Calculated properties

r²SCAN with HSE06 band edges gives interstitial Sc in spinel MgSc2Se4 [Fd-3m] a ZPL (h⁺ capture at q = +2) of 1.28 eV, a relaxation energy for hole capture in charge state +2 of 0.24 eV, a luminescence peak if a centre of charge +2 captures a hole radiatively of 1.04 eV and an emission FWHM at room temperature for hole capture in charge state +2 of 0.27 eV. r²SCAN+rVV10 with HSE06 band edges predicts that the point defect Te_{Cd} in ordered Mg₀.₇₅Cd₀.₂₅Te [P4̄3m, No. 215] has a 0–0 transition energy for electron capture starting from charge state +1 of 1.94 eV, a lattice reorganization energy λ (e⁻ capture, initial q = +1) of 0.54 eV, an average vibrational quantum for electron capture by a centre of charge +1 of 19 meV, a lower limit on the Huang–Rhys factor for electron capture by a center of charge +1 of 29.0, a classical barrier height Eb for radiationless electron capture at defect charge +1 of 0.90 eV and an emission maximum assuming radiative electron capture by a center of charge +1 of 1.40 eV. r²SCAN with HSE06 band edges predicts that the point defect Tm_{Mg} in calcite-type MgCO₃ has a ZPL (h⁺ capture at q = 0) of 5.71 eV, a relaxation energy for hole capture in charge state 0 of 2.45 eV, an average vibrational quantum for hole capture by a center of charge 0 of 99 meV, a lower limit on the Huang–Rhys factor for hole capture by a center of charge 0 of 24.8 and a luminescence peak if a centre of charge 0 captures a hole radiatively of 3.26 eV. r²SCAN with HSE06 band edges gives the point defect V_{N} in La₂GaN₃ [C2/c, No. 15] (on the 4e position, fractional coordinates 0, 0.6, 0.25) (remark: further charges may be stable) a 0–0 transition energy for electron capture starting from charge state +3 of 1.65 eV, a lattice reorganization energy λ (e⁻ capture, initial q = +3) of 0.78 eV, an average vibrational quantum for electron capture by a centre of charge +3 of 36 meV, a lower limit on the Huang–Rhys factor for electron capture by a center of charge +3 of 21.6, a classical barrier height Eb for radiationless electron capture at defect charge +3 of 0.24 eV and an emission maximum assuming radiative electron capture by a center of charge +3 of 0.87 eV. r²SCAN+rVV10 with HSE06 band edges predicts that Br on Te's site in pyrite-type MgTe2 [Pa-3] has a ZPL (h⁺ capture at q = -1) of 0.94 eV, a relaxation energy for hole capture in charge state -1 of 0.30 eV, an average vibrational quantum for hole capture by a center of charge -1 of 18 meV, a lower limit on the Huang–Rhys factor for hole capture by a center of charge -1 of 16.4, a classical barrier for nonradiative hole capture in charge state -1 of 0.34 eV and a luminescence peak if a centre of charge -1 captures a hole radiatively of 0.64 eV. r²SCAN with HSE06 band edges gives the point defect Li_{Cd} in Ca₉CdO₁₀ [C2/m, No. 12] (remark: further charges may be stable) a 0–0 transition energy for electron capture starting from charge state 0 of 4.18 eV, a lattice reorganization energy λ (e⁻ capture, initial q = 0) of 0.90 eV, an average vibrational quantum for electron capture by a centre of charge 0 of 52 meV, a lower limit on the Huang–Rhys factor for electron capture by a center of charge 0 of 17.4, a classical barrier height Eb for radiationless electron capture at defect charge 0 of 2.97 eV and an emission maximum assuming radiative electron capture by a center of charge 0 of 3.28 eV. r²SCAN with HSE06 band edges gives the point defect Oᵢ in Bi₃(TeO₆)(BO₃) [P6₃, No. 173] a 0–0 transition energy for electron capture starting from charge state 0 of 2.14 eV and a lattice reorganization energy λ (e⁻ capture, initial q = 0) of 2.46 eV. r²SCAN with HSE06 band edges gives the point defect Cr_{Mg} in ordered Mg₀.₂₅Zn₀.₇₅O [Pmn2₁, No. 31] (remark: further charges may be stable) a ZPL (h⁺ capture at q = +1) of 1.98 eV.